Computed values

PET-OMAD-S (machine-learned potential) predicts that Ga₄NPAs₂ (space group P4̄m2) has a unit-cell volume of 149.9 Å³ and a number of formula units Z of 1.

r2SCAN+U predicts that CrCuSrF₆ (space group P1̄) has a unit-cell volume of 266.9 Å³ and a number of formula units Z of 2.

MACE-MPA-0 (machine-learned potential) gives Cr5Ni3 (space group Cmmm) a unit-cell volume of 181.2 Å³ and a number of formula units Z of 2.

GGA-PBE predicts that Ag₈SeS₃ (space group Pm3̄m) has a unit-cell volume of 248.3 Å³ and a number of formula units Z of 1.

r²SCAN gives Zr2SC MAX phase (space group P63/mmc) a unit-cell volume (Z = 2) of 124.1 Å³ and a volume per atom of 15.51 Å³.

PET-OMat-S+D3(BJ) (machine-learned potential) gives Li₃RbCsI₅ (space group Cm) a unit-cell volume of 720.2 Å³ and a number of formula units Z of 2.

r²SCAN predicts that KLaZrTiO6 (space group P2/m) has a unit-cell volume (Z = 1) of 130.2 Å³.

HSE06 gives CrMgSr₂O₆ (space group I4/m) (remark: doubtful) a unit-cell volume (Z = 2) of 228.0 Å³.

r2SCAN+rVV10 predicts that CsErCdTe3 (space group Cmcm) has a unit-cell volume of 874.6 Å³ and a number of atoms in the cell of 24.

GGA-PBEsol predicts that Sc2VAsO8 (space group I-4m2) has a unit-cell volume (Z = 2) of 278.4 Å³ and a volume per atom of 11.60 Å³.

r²SCAN gives TiTbO₃Cl (space group C2/m) a unit-cell volume (24 atoms) of 360.2 Å³.

r2SCAN+rVV10 predicts that CrW₄Nb₅ (space group P4/mmm) has a unit-cell volume of 163.1 Å³ and a number of formula units Z of 1.